Computed values

## Cd3ZnTe4 in I-42m, (110) surface, ending in Te over 2 Cd, from the bulk band edges
HSE06 results
surface electron affinity: 3.99 eV

## ZrPtGa5 in P4/mmm
HSE06 results
DOS within ~0.2 eV of EF: 0.264 states/eV per atom

## Hf4CN3 in I4/mmm
OFR2 results
mean atomic volume: 11.6 Å³ per atom

## cubic InP(110) contacted by marcasite-type CuSe2(010)
r²SCAN+rVV10 with HSE06 band edges results
remark: this method failed a lab check: a barrier's change between two metals on one substrate
electron barrier height: 0.633 eV
hole barrier height: 0.749 eV